* MoRu$_3$ (space group No. 187): r2SCAN Mo 4d contribution to N(E$_F$) in states per eV per Mo atom 0.88, Ru 4d contribution to N(E$_F$) in states per eV per Ru atom 0.90
* BaYCuTe$_2$S (space group No. 63): r2SCAN and r2SCAN+rVV10 ε$_{inf}$ 7.82, lattice contribution to the permittivity ε$_{latt}$ 6.66, index of refraction (n) 2.80, refractive index anisotropy (Δn) 0.115, reflectance in the transparent region below the gap 0.224, electronic part of the polarisability (α$_{el}$) 27.4 Å³ per formula unit
* Zn$_2$MnV$_3$O$_8$ (space group No. 12): HSE06 largest unsigned sphere-projected magnetic moment among manganese sites 3.39 μB, largest unsigned sphere-projected magnetic moment among vanadium sites 1.51 μB
* RbNaPtCl$_6$ (space group No. 149): r2SCAN+rVV10 energy offset between the first and second valence bands 0.00 eV
* Sr3Pt2Bi4 (space group C2/m): r2SCAN+rVV10 volume-normalised absorption cross-section of a small spherical particle in water over 400–700 nm 18 μm²/μm³, volume-normalised absorption cross-section of a small spherical particle in water over 700–1350 nm 5.5 μm²/μm³
* CsNb$_6$S$_8$ (space group No. 147): r2SCAN d$_{NN}$(Nb–S) 2.46 angstrom, d$_{NN}$(Cs–S) 3.31 angstrom
* ZrAg$_3$ (space group No. 59): r2SCAN C$_{44}$ 40.3 GPa, C$_{55}$ 27.3 GPa, C$_{66}$ 29.4 GPa
* SrCr$_6$S$_8$ (space group No. 148): r2SCAN maximum spin moment within an atomic sphere 2.88 μB